Computed values

DFT-r2SCAN run on δ′-NbN (space group P63/mmc) finished: cell volume V (4 atoms) = 42.56 Å³
DFT-r2SCAN run on Ti7InN2 (space group Fm-3m) finished: unit-cell volume = 581.0 Å³, number of formula units Z = 4
DFT-r2SCAN run on Ba2Cu2Zn3 (space group C2/m, no. 12) finished: unit cell volume = 318.4 Å³, number of formula units Z = 2
HSE06+D3(BJ) run on AuSbS2 (space group Pnma, no. 62) finished: volume of the unit cell = 351.9 Å³, number of atoms in the cell = 16
DFT-PBEsol run on PbSnSeTe (space group R3m, no. 160) finished: cell volume (hexagonal axes, Z = 3) = 356.2 Å³
r2SCAN+rVV10 run on Ba2PBr (space group R-3m) finished: cell volume V (hexagonal axes) = 442.0 Å³, number of formula units Z = 3, volume per atom = 36.83 Å³
PET-OMat-S (machine-learned potential) run on PbWO5 (space group Cm, no. 8) finished: unit-cell volume = 220.4 Å³, number of atoms in the cell = 14, volume per atom = 15.74 Å³
r2SCAN+rVV10 run on MgGa2Se2S2 (space group R-3m, no. 166) finished: cell volume (hexagonal axes, 21 atoms) = 471.9 Å³, volume per atom = 22.47 Å³